Q: What does r²SCAN shifted to the HSE06 gap give for TlInS₂ (thallium indium sulfide) (R-3m, no. 166)?
A: The calculated absorption edge offset above Eg is 0.75 eV, the threshold energy for direct absorption of 10 per micrometer is 2.71 eV, the linear absorption coefficient (direct transitions, 589 nm) is 1.1 per μm and the ideal solar cell efficiency for a 0.5 μm thick absorber with direct absorption only is 12.2 %.

Q: What does r²SCAN shifted to the HSE06 gap+SOC give for Rb₂NaGaBi₂ (Ibam, no. 72)?
A: The calculated absorption edge offset above Eg is 0.00 eV, the threshold energy for direct absorption of 10 per micrometer is 1.22 eV, the linear absorption coefficient (direct transitions, 589 nm) is 21 per μm and the ideal solar cell efficiency for a 0.5 μm thick absorber with direct absorption only is 2.9 %.

Task: estimate the r²SCAN+U shifted to the HSE06 gap result for TlV₂(P₂O₇)₂ (P-1, no. 2).
Answer: calculated absorption edge offset above Eg 0.15 eV, threshold energy for direct absorption of 10 per micrometer 1.92 eV, linear absorption coefficient (direct transitions, 589 nm) 6.3 per μm and ideal solar cell efficiency for a 0.5 μm thick absorber with direct absorption only 21.7 %

Q: What does r²SCAN+rVV10 shifted to the HSE06 gap give for NpS₂Br₂ (C2/m, no. 12)?
A: The calculated absorption edge offset above Eg is 0.07 eV, the threshold energy for direct absorption of 10 per micrometer is 2.38 eV, the linear absorption coefficient (direct transitions, 589 nm) is 0.78 per μm and the ideal solar cell efficiency for a 0.5 μm thick absorber with direct absorption only is 19.9 %.

Q: What does r²SCAN shifted to the HSE06 gap give for SrP₅ (P2₁, no. 4)?
A: The calculated absorption edge offset above Eg is 0.13 eV, the threshold energy for direct absorption of 10 per micrometer is 1.78 eV, the linear absorption coefficient (direct transitions, 589 nm) is 15 per μm and the ideal solar cell efficiency for a 0.5 μm thick absorber with direct absorption only is 28.2 %.

Q: What does r²SCAN+rVV10 shifted to the HSE06 gap give for Cs₂Sc₂US₆ (C2/m, no. 12)?
A: The calculated absorption edge offset above Eg is 0.15 eV, the threshold energy for direct absorption of 10 per micrometer is 4.55 eV, the linear absorption coefficient (direct transitions, 589 nm) is 0.00 per μm and the ideal solar cell efficiency for a 0.5 μm thick absorber with direct absorption only is 8.6 %.

Q: What does r²SCAN+rVV10 shifted to the HSE06 gap give for C₁₆H₁₆N₄O (P-1, no. 2)?
A: The calculated absorption edge offset above Eg is 0.11 eV, the threshold energy for direct absorption of 10 per micrometer is 3.18 eV, the linear absorption coefficient (direct transitions, 589 nm) is 0.00 per μm and the ideal solar cell efficiency for a 0.5 μm thick absorber with direct absorption only is 2.9 %.

Q: What does r²SCAN+rVV10 shifted to the HSE06 gap give for Cs₂MgNp₂Se₆ (C2/m, no. 12)?
A: The calculated absorption edge offset above Eg is 0.04 eV, the threshold energy for direct absorption of 10 per micrometer is 3.18 eV, the linear absorption coefficient (direct transitions, 589 nm) is 0.00 per μm and the ideal solar cell efficiency for a 0.5 μm thick absorber with direct absorption only is 13.8 %.

Q: What does r²SCAN+rVV10 shifted to the HSE06 gap give for RbYCuBr₆ (P1, no. 1)?
A: The calculated absorption edge offset above Eg is 0.10 eV, the threshold energy for direct absorption of 10 per micrometer is 2.56 eV, the linear absorption coefficient (direct transitions, 589 nm) is 0.00 per μm and the ideal solar cell efficiency for a 0.5 μm thick absorber with direct absorption only is 15.5 %.

Task: estimate the r²SCAN+rVV10 shifted to the HSE06 gap result for K₅Pb₃As₃ (Pnma, no. 62).
Answer: calculated absorption edge offset above Eg 0.16 eV, threshold energy for direct absorption of 10 per micrometer 1.52 eV, linear absorption coefficient (direct transitions, 589 nm) 37 per μm and ideal solar cell efficiency for a 0.5 μm thick absorber with direct absorption only 28.4 %

Task: estimate the r²SCAN shifted to the HSE06 gap result for AgCuO₂ (P6₃/mmc, no. 194).
Answer: calculated absorption edge offset above Eg 1.30 eV, threshold energy for direct absorption of 10 per micrometer 2.49 eV, linear absorption coefficient (direct transitions, 589 nm) 0.11 per μm and ideal solar cell efficiency for a 0.5 μm thick absorber with direct absorption only 6.2 %

Q: What does r²SCAN+rVV10 shifted to the HSE06 gap give for Tl₂S₃ (dithallium trisulfide) (Cmc2₁, no. 36)?
A: The calculated absorption edge offset above Eg is 0.37 eV, the threshold energy for direct absorption of 10 per micrometer is 2.48 eV, the linear absorption coefficient (direct transitions, 589 nm) is 5.2 per μm and the ideal solar cell efficiency for a 0.5 μm thick absorber with direct absorption only is 21.7 %.

Q: What does r²SCAN+U shifted to the HSE06 gap give for RbNi(SeO4)2 (R-3)?
A: The calculated absorption edge offset above Eg is 0.09 eV, the threshold energy for direct absorption of 10 per micrometer is 2.60 eV, the linear absorption coefficient (direct transitions, 589 nm) is 0.00 per μm and the ideal solar cell efficiency for a 0.5 μm thick absorber with direct absorption only is 13.2 %.

Q: What does r²SCAN shifted to the HSE06 gap give for KCrHfS₄ (Pm, no. 6)?
A: The calculated absorption edge offset above Eg is 0.20 eV, the threshold energy for direct absorption of 10 per micrometer is 2.63 eV, the linear absorption coefficient (direct transitions, 589 nm) is 0.00 per μm and the ideal solar cell efficiency for a 0.5 μm thick absorber with direct absorption only is 13.6 %.

Q: What does r²SCAN+rVV10 shifted to the HSE06 gap give for chalcopyrite ZnGeSb₂?
A: The calculated absorption edge offset above Eg is 0.12 eV, the threshold energy for direct absorption of 10 per micrometer is 1.58 eV, the linear absorption coefficient (direct transitions, 589 nm) is 48 per μm and the ideal solar cell efficiency for a 0.5 μm thick absorber with direct absorption only is 17.4 %.

Task: estimate the r²SCAN shifted to the HSE06 gap result for Rb₂PbZnO₄ (I-4, no. 82).
Answer: calculated absorption edge offset above Eg 0.03 eV, threshold energy for direct absorption of 10 per micrometer 2.98 eV, linear absorption coefficient (direct transitions, 589 nm) 0.00 per μm and ideal solar cell efficiency for a 0.5 μm thick absorber with direct absorption only 15.8 %